{"formula": "Mn6Ge2B", "sg": "P-62m", "case": "(11-20) surface, ending in Mn over 2 Mn", "xc": "r2SCAN meta-GGA", "workfunction [eV]": 3.81}
{"formula": "(101)-oriented AlZn2Rh4Ti surface", "sg": "P4/mmm", "case": "outermost layer half a layer of Rh, subsurface 2 Zn", "xc": "r2SCAN meta-GGA", "workfunction [eV]": 4.61}
{"formula": "Mo2RuB2", "sg": "Pnnm", "case": "(010) surface, ending in B over Ru", "xc": "r2SCAN meta-GGA", "workfunction [eV]": 5.01}
{"formula": "(100)-oriented Ga8Cu2Sr surface", "sg": "I4/mmm", "xc": "r2SCAN meta-GGA", "workfunction [eV]": 4.13}
{"formula": "(111)-oriented CdLi3 surface", "sg": "Pm-3m", "xc": "r2SCAN meta-GGA", "workfunction [eV]": 3.49}
{"formula": "(001)-oriented SnIn2PdBa surface", "sg": "I4mm", "case": "outermost layer half a layer of Ba, subsurface Pd", "xc": "r2SCAN meta-GGA", "workfunction [eV]": 1.72}
{"formula": "(100)-oriented Ni3CoSi4 surface", "sg": "Pm", "case": "outermost layer half a layer of Si, subsurface Si and CoNi", "xc": "r2SCAN meta-GGA", "workfunction [eV]": 4.58}
{"formula": "NiCu", "sg": "C2/m", "case": "(001) surface, 17.0 Å film", "xc": "DFT (PBEsol)", "workfunction [eV]": 4.70}
{"formula": "AlHf4N3", "sg": "P63/mmc", "case": "(10-12) surface", "xc": "r2SCAN meta-GGA", "workfunction [eV]": 3.26}
{"formula": "NbCuGa2", "sg": "P4/mmm", "case": "(001) surface, ending in half a plane of Ga over NbCu", "xc": "r2SCAN meta-GGA", "workfunction [eV]": 4.50}
{"formula": "(01-12)-oriented Cr3NiAg2Se8 surface", "sg": "R-3m", "case": "outermost layer 2 Se, subsurface NiCr", "xc": "r2SCAN meta-GGA", "workfunction [eV]": 5.68}
{"formula": "(10-11)-oriented IrCu2Ba2O6 surface", "sg": "R-3m", "case": "outermost layer Cu, subsurface BaO3", "xc": "r2SCAN meta-GGA", "workfunction [eV]": 4.08}
{"formula": "(001)-oriented SbTeSe surface", "sg": "C2/m", "case": "outermost layer half a layer of Sb, subsurface Te", "xc": "r²SCAN+rVV10", "workfunction [eV]": 5.04}
{"formula": "yttrium platinum borocarbide (YPt2B2C)", "sg": "I4/mmm", "case": "(101) slab, outermost layer Y, subsurface Pt", "xc": "r2SCAN meta-GGA", "workfunction [eV]": 2.61}
{"formula": "(010)-oriented InNi2Tm4Ge4 surface", "sg": "C2/m", "case": "outermost layer InNi2Tm4Ge4, subsurface InNi2Tm4Ge4", "xc": "r2SCAN meta-GGA", "workfunction [eV]": 4.01}
{"formula": "Mg2Ir5AlB2", "sg": "P4/mbm", "case": "(110) surface, ending in 2 Al over MgIr2", "xc": "r2SCAN meta-GGA", "workfunction [eV]": 3.94}